r2SCAN predicts that double perovskite Sr2ZnMoO6 [#87] has a strongest infrared line wavenumber of 598 cm-1, an IIR of the strongest band of 2930 km/mol, a combined IR intensity of all vibrational modes of 11699 km/mol and a frequency of the highest polar LO mode of 751 cm-1.

r²SCAN and HSE06 gives Ba2CuIrO6 [I4/m] a strongest infrared line wavenumber of 568 cm-1, an IIR of the strongest band of 4368 km/mol, a combined IR intensity of all vibrational modes of 11107 km/mol and a frequency of the highest polar LO mode of 709 cm-1.

r2SCAN predicts that RhVO4 [Cmcm] has a strongest infrared line wavenumber of 657 cm-1, an IIR of the strongest band of 2279 km/mol, a combined IR intensity of all vibrational modes of 5245 km/mol and a frequency of the highest polar LO mode of 951 cm-1.

r²SCAN+rVV10 and r²SCAN predicts that Cs2TeI6 [Fm-3m] has a strongest infrared line wavenumber of 160 cm-1, an IIR of the strongest band of 781 km/mol, a combined IR intensity of all vibrational modes of 887 km/mol and a frequency of the highest polar LO mode of 179 cm-1.

r²SCAN and HSE06 predicts that MgSbF6 [#148] has a strongest infrared line wavenumber of 406 cm-1, an IIR of the strongest band of 1490 km/mol, a combined IR intensity of all vibrational modes of 2732 km/mol and a frequency of the highest polar LO mode of 574 cm-1.

r²SCAN+rVV10 and r²SCAN gives Cu2MoTe4 [#121] a strongest infrared line wavenumber of 276 cm-1, an IIR of the strongest band of 124 km/mol, a combined IR intensity of all vibrational modes of 182 km/mol and a frequency of the highest polar LO mode of 278 cm-1.

r²SCAN+U and HSE06 gives fairfieldite (Ca2Mn(PO4)2·2H2O) a strongest infrared line wavenumber of 3068 cm-1, an IIR of the strongest band of 4611 km/mol, a combined IR intensity of all vibrational modes of 17942 km/mol and a frequency of the highest polar LO mode of 3295 cm-1.

r2SCAN gives chalcopyrite CaGeN2 a strongest infrared line wavenumber of 559 cm-1, an IIR of the strongest band of 1957 km/mol, a combined IR intensity of all vibrational modes of 4073 km/mol and a frequency of the highest polar LO mode of 822 cm-1.

r²SCAN+rVV10 and r²SCAN predicts that Ruddlesden-Popper Ba3Zr2S7 [#139] has a strongest infrared line wavenumber of 351 cm-1, an IIR of the strongest band of 4183 km/mol, a combined IR intensity of all vibrational modes of 12293 km/mol and a frequency of the highest polar LO mode of 433 cm-1.

r2SCAN predicts that lanthanum pyrosilicate [#12] has a strongest infrared line wavenumber of 889 cm-1, an IIR of the strongest band of 2298 km/mol, a combined IR intensity of all vibrational modes of 9923 km/mol and a frequency of the highest polar LO mode of 1080 cm-1.

r²SCAN+rVV10 and r²SCAN predicts that ZrOSCl6 [#14] has a strongest infrared line wavenumber of 1137 cm-1, an IIR of the strongest band of 630 km/mol, a combined IR intensity of all vibrational modes of 2876 km/mol and a frequency of the highest polar LO mode of 1157 cm-1.

r2SCAN predicts that potassium hexacyanoplatinate [#162] has a strongest infrared line wavenumber of 2245 cm-1, an IIR of the strongest band of 211 km/mol, a combined IR intensity of all vibrational modes of 1057 km/mol and a frequency of the highest polar LO mode of 2247 cm-1.

r2SCAN predicts that alpha-LiNbWO6 has a strongest infrared line wavenumber of 103 cm-1, an IIR of the strongest band of 3052 km/mol, a combined IR intensity of all vibrational modes of 14328 km/mol and a frequency of the highest polar LO mode of 980 cm-1.

r2SCAN predicts that CaAl12Si4O27 [#147] has a strongest infrared line wavenumber of 557 cm-1, an IIR of the strongest band of 5368 km/mol, a combined IR intensity of all vibrational modes of 36529 km/mol and a frequency of the highest polar LO mode of 1054 cm-1.

r2SCAN gives MgAl2TeO6 [C2/c] a strongest infrared line wavenumber of 401 cm-1, an IIR of the strongest band of 1146 km/mol, a combined IR intensity of all vibrational modes of 8109 km/mol and a frequency of the highest polar LO mode of 964 cm-1.

r2SCAN gives Ag2CdGeS4 [#121] a strongest infrared line wavenumber of 354 cm-1, an IIR of the strongest band of 787 km/mol, a combined IR intensity of all vibrational modes of 2006 km/mol and a frequency of the highest polar LO mode of 392 cm-1.

r²SCAN+U and HSE06 predicts that VSiF6 [R-3] has a strongest infrared line wavenumber of 702 cm-1, an IIR of the strongest band of 1402 km/mol, a combined IR intensity of all vibrational modes of 2883 km/mol and a frequency of the highest polar LO mode of 855 cm-1.

r2SCAN predicts that rubidium perbromate [#62] has a strongest infrared line wavenumber of 872 cm-1, an IIR of the strongest band of 335 km/mol, a combined IR intensity of all vibrational modes of 1296 km/mol and a frequency of the highest polar LO mode of 931 cm-1.

r2SCAN gives SrB4O7 [Pmn21] a strongest infrared line wavenumber of 1012 cm-1, an IIR of the strongest band of 1708 km/mol, a combined IR intensity of all vibrational modes of 11781 km/mol and a frequency of the highest polar LO mode of 1347 cm-1.

r2SCAN predicts that Sr2LaGaO5 [#69] has a strongest infrared line wavenumber of 654 cm-1, an IIR of the strongest band of 843 km/mol, a combined IR intensity of all vibrational modes of 6474 km/mol and a frequency of the highest polar LO mode of 740 cm-1.

r²SCAN+rVV10 and r²SCAN predicts that ScInTe3 [#36] has a strongest infrared line wavenumber of 175 cm-1, an IIR of the strongest band of 538 km/mol, a combined IR intensity of all vibrational modes of 1510 km/mol and a frequency of the highest polar LO mode of 241 cm-1.

r2SCAN predicts that KPrF4 [Pnma] has a strongest infrared line wavenumber of 214 cm-1, an IIR of the strongest band of 295 km/mol, a combined IR intensity of all vibrational modes of 1377 km/mol and a frequency of the highest polar LO mode of 428 cm-1.